At the r²SCAN+rVV10 level, I4/m Ti5Se4(110) on Fm-3m CaO(100) shows a minimum interfacial distance of 2.13 Å and a potential step due to the interface dipole of 2.72 eV.
At the r²SCAN+SOC level, ordered CdSe0.75Te0.25 (Cmmm) shows a computed band-gap energy of 0.00 eV.
According to HSE06, Bi2MgRhO6 (P2_1/c) has a high-frequency relative permittivity of 9.56, a refraction index of 3.09, an optical anisotropy Δn of 0.454, a normal-incidence reflectance below the band gap of 0.261 and an optical polarizability of 21.6 Å³ per formula unit.
According to HSE06+D3, C2H6Zn (P2_1/c) (on the lattice of C2H6Cd) (remark: doubtful) has a directionally averaged hole effective mass (harmonic mean) of 2.882 m_e.